Calculated properties

antifluorite ReK2Cl6 was studied in r2SCAN+rVV10, where its Cl-site field-gradient asymmetry parameter equals 0.01, its Cl quadrupolar coupling magnitude equals 27.0 MHz and its highest-frequency Cl NQR line equals 13.5 MHz.
Within HSE06, manganotapiolite (Ta2MnO6) is found to have a calculated minimum direct band gap of 3.22 eV and a calculated energy gap including spin-orbit interaction of 3.21 eV.
Ti2Sc2O7 (C2/m) was studied in r²SCAN, where its Sc-projected ⟨ωph⟩ equals 275 cm^-1, its Ti-projected ⟨ωph⟩ equals 367 cm^-1 and its O-projected ⟨ωph⟩ equals 425 cm^-1.
Within r2SCAN0, PdCa16Cs15I16Br32 (Cm) is found to have a calculated bandgap energy of 3.87 eV.
InRh2Gd (P4/mmm) was studied in r²SCAN, where its minimum Gd–Rh interatomic distance equals 2.87 Å and its minimum Rh–In interatomic distance equals 2.87 Å.
Within r²SCAN, In2ZnPtBa (P4/nmm) is found to have a mass density of 8.32 g/cm^3.
Boron at the silicon position in ordered Ba1.5Ca0.5Si (Ibam) (in the growth that favours it most) was studied in r2SCAN with HSE06 band edges (remark: further charges may be stable), where its formation energy in the +3 charge state with the Fermi level at the valence band maximum equals 2.36 eV, its formation energy in the +2 charge state with the Fermi level at the valence band maximum equals 2.19 eV, its formation energy in the +1 charge state with the Fermi level at the valence band maximum equals 2.36 eV, its formation energy in the 0 charge state with the Fermi level at the valence band maximum equals 2.20 eV and its formation energy in the -1 charge state with the Fermi level at the valence band maximum equals 2.59 eV.
AgMgP (F-43m) was studied in r²SCAN, where its occupation n_4d per Ag atom equals 9.9, its mean energy of the filled silver 4d states measured from the valence band edge equals -4.97 eV, its occupation n_3p per P atom equals 4.8 and its mean energy of the filled phosphorus 3p states measured from the valence band edge equals -3.32 eV.